First-principles data

When orthorhombic AlInCu in Ima2 is calculated with r2SCAN, the unit cell volume is 204.2 Å³, the number of formula units Z is 4 and the volume per atom is 17.01 Å³.

When hexagonal CrNiGe in P63/mmc is calculated with mBEEF (remark: not the ground state; doubtful), the unit cell volume (Z = 2) is 76.42 Å³.

When Nb5CuSn3 in P63/mcm is calculated with r2SCAN+rVV10, the unit cell volume is 327.2 Å³ and the number of formula units Z is 2.

When trigonal tellurium in P3121 is calculated with PBEsol+D3(BJ), the unit cell volume is 89.94 Å³ and the number of atoms in the cell is 3.

We ran SevenNet-l3i5 (machine-learned potential) on Ti2SiC in P4/mmm and found that its unit cell volume (Z = 1) is 54.48 Å³ and its volume per atom is 13.62 Å³.

We ran r2SCAN+rVV10 on CuZn5S5Br in Pmc21 and found that its unit cell volume (24 atoms) is 478.1 Å³.

We ran HSE06 on aragonite calcium carbonate in Pnma and found that its unit cell volume (20 atoms) is 228.2 Å³.

We ran PET-OMat-S+D3(BJ) (machine-learned potential) on rhombohedral Ca2NI in R-3m and found that its unit cell volume (hexagonal axes, 12 atoms) is 265.8 Å³.

When zinc-blende strontia is calculated with PET-OMAD-S (machine-learned potential), the unit cell volume (8 atoms) is 169.9 Å³.

We ran r2SCAN on monoclinic KNaRh2O4 in P2/m and found that its unit cell volume is 94.56 Å³ and its number of formula units Z is 1.

We ran PBE on AlBN2 in P3m1 and found that its unit cell volume (4 atoms) is 33.38 Å³.

We ran SevenNet-0+D3(BJ) (machine-learned potential) on orthorhombic Ca3SiO in Imma and found that its unit cell volume is 405.9 Å³ and its number of atoms in the cell is 20.

We ran rev-vdW-DF2 on rhombohedral Sb2Te2S in R3m and found that its unit cell volume (hexagonal axes) is 452.3 Å³, its number of atoms in the cell is 15 and its volume per atom is 30.15 Å³.

We ran PBE on hexagonal TlAg3Te2 in P-6 and found that its unit cell volume is 478.8 Å³ and its number of formula units Z is 3.

We ran rigid-ion Morse (force field) on Sc2Ge2O7 in Fd-3m and found that its unit cell volume (Z = 8) is 915.9 Å³ and its volume per atom is 10.41 Å³.

When tetragonal germanium oxide is calculated with PET-OMAD-S (machine-learned potential), the unit cell volume is 56.51 Å³ and the number of atoms in the cell is 6.

When Na2Ta3W6H11 in Imm2 is calculated with r2SCAN, the unit cell volume is 458.5 Å³ and the number of atoms in the cell is 44.

We ran GFN1-xTB (tight binding) on monoclinic PbSi5N8 in Pm and found that its unit cell volume (14 atoms) is 172.8 Å³.

We ran r2SCAN on monoclinic Si3O4F4 in C2 and found that its unit cell volume (22 atoms) is 333.1 Å³ and its volume per atom is 15.14 Å³.

We ran r2SCAN on tetragonal LiFe2P2 in P4mm and found that its unit cell volume (Z = 1) is 84.85 Å³.

We ran PET-OMat-S (machine-learned potential) on orthorhombic Ga2AlN3 in Imm2 and found that its unit cell volume (12 atoms) is 136.4 Å³ and its volume per atom is 11.37 Å³.

When rhombohedral MgSi(BO3)F3 in R3 is calculated with r2SCAN+rVV10, the unit cell volume (hexagonal axes) is 238.9 Å³, the number of atoms in the cell is 27 and the volume per atom is 8.850 Å³.

We ran PBE on cubic CsKAgGaF6 in F-43m and found that its unit cell volume is 689.1 Å³ and its number of atoms in the cell is 40.

We ran SG4 on W2AlC in Cm and found that its unit cell volume (8 atoms) is 103.7 Å³.